crystal & symmetry & case & theory & remark & result \\
\hline
W₁₀Si₃B₃ & Fmm2, no. 42 & - & r²SCAN & - & states at the Fermi level per eV per atom of its element (W 5d) 0.71; states at the Fermi level per eV per atom of its element (Si 3p) 0.089; states at the Fermi level per eV per atom of its element (B 2p) 0.11 \\
SrAu₂Al₂ intermetallic & I4/mmm, no. 139 & (114) slab & r²SCAN & - & work function 3.45 eV \\
A15 Mo3Sn & Pm-3n & +1.6% biaxial strain in the (110) plane, other dimensions held & PBEsol & without LO-TO splitting & highest zone-center phonon 231 cm-1 \\
copper tantalum niobium selenide Cu₆TaNbSe₈ & F-43m, no. 216 & - & r²SCAN & - & shear modulus 24.6 GPa; Young's modulus 60.8 GPa; Poisson ratio 0.23; density 5.88 g/cm³; hydrostatic bulk modulus 38.0 GPa; universal anisotropy index 0.27 \\
manganese protactinium neptunium oxide MnPaNpO₆ & P2₁/c, no. 14 & Np-237 Moessbauer spectrometry & r²SCAN & - & isomer shift against NpAl2 (Np) -30 mm/s \\
alpha-Si3N4 & P31c & at 300 K & r²SCAN & - & cubic forces at classical thermal displacements percent of harmonic 11; four phonon percent of heat carrying phonons scattering 2; tunnelling percent of conductivity 0.00 \\
barium gallium selenide BaGa₂Se₄ & I422, no. 97 & - & HSE06 & - & electronic permittivity 5.40; refractive index 2.32; birefringence 0.259; reflectance below the gap 0.159; electronic polarisability 28.3 Å³ per formula unit \\
LaNb₆Sn₆ intermetallic & Immm, no. 71 & - & r²SCAN & - & field gradient Vzz (La) -4.70 ×10²¹ V/m²; field gradient's asymmetry (La) 0.48; quadrupole coupling size (La) 23.4 MHz; highest NQR line (La) 4.90 MHz \\
yttrium scandium chromium oxide YScCr₂O₈ & F222, no. 22 & - & r2SCAN+U & - & electrons per atom (filled shells, Y 4d) 1.1; band centre from the valence band top (filled shells, Y 4d) -4.69 eV; electrons per atom (filled shells, Sc 3d) 1.1; band centre from the valence band top (filled shells, Sc 3d) -4.54 eV; electrons per atom (filled shells, Cr 3d) 3.9; band centre from the valence band top (filled shells, Cr 3d) -5.00 eV \\
AgSbO3 & C2/m & - & PBEsol & - & lowest optical phonon at the zone centre (negative if imaginary) 60.51 cm⁻¹ \\
La3IO8 & Cmcm & - & r²SCAN & - & formation energy -2.62 eV/atom \\
NaRuP₂O₇ & C2, no. 5 & - & r²SCAN & - & hole mass (at 5° from c) 1.9 m_e; hole mass (along b) 4.7 m_e; hole mass (at 5° from the normal to the bc plane) 6.2 m_e \\
WMoIrAl & Pmmm & - & rev-vdW-DF2 & doubtful: it includes the strain energy of another functional's geometry & formation energy -0.23 eV/atom \\
Cr₄GeS₈ & F-43m, no. 216 & - & r²SCAN & - & energy above hull 19 meV/atom; cohesive energy 4.07 eV/atom; density 3.71 g/cm³ \\
ZrAgAuZn & F-43m & - & r²SCAN & - & interband ε2 (0.5 eV) 8.5; interband ε2 (0.75 eV) 37; interband ε2 (1 eV) 35; interband ε2 (1.25 eV) 28; interband ε2 (1.5 eV) 23; interband ε2 (2 eV) 12 \\
Pb0.486Sn0.514Te & Fm-3m & random alloy & HSE06 & - & theoretical band gap 0.64 eV \\